Compound  Symmetry  Functional  Remark  Magnetic moment per formula unit [μB]
Cu3Sb2  P3  r²SCAN+rVV10  -  0.00
ZrIn2Br6  Fm-3m  rev-vdW-DF2  -  0.00
NiCo2As  Cmcm  DFT (r2SCAN)  the magnetic order is undecided  3.29
tungsten dioxide  R3m  r²SCAN+rVV10  -  0.00
LaCa2  Cmcm  DFT (r2SCAN)  -  0.9
Al7Cu16Sc6  Fm-3m  DFT (r2SCAN)  the magnetic order is undecided  1.04
La3AsTe3  I4132  r²SCAN+rVV10  -  0.00
Ca2MgScAlSiS8  P21/m  DFT (r2SCAN)  -  0.00